Zn2Ag13 in P-1, No. 2 / r2SCAN+rVV10 / magnetic moment per formula unit 0.00 μB
MoTl3Cl5 in P21/m, No. 11 / r2SCAN+U+rVV10 / magnetic moment per formula unit 0.00 μB
CuLi3B2 in P3m1, No. 156 / r2SCAN / magnetic moment per formula unit 0.00 μB
MnFePtNi9 in P4mm / LDA (remark: another spin order may be lower) / magnetic moment per formula unit 11.24 μB
ZrCl2 in P63/mmc / HSE06+D3 / magnetic moment per formula unit 0.00 μB
Rh13Cr3 in Amm2, No. 38 / mBEEF (remark: other calculations of this phase find no net moment) / magnetic moment per formula unit 4.92 μB
U2SbTe in P4/mmm, No. 123 / r2SCAN / magnetic moment per formula unit 0.00 μB
GaGdO3 in R-3c, No. 167 / HSE06 (remark: other calculations of this phase find no net moment) / magnetic moment per formula unit 7.0 μB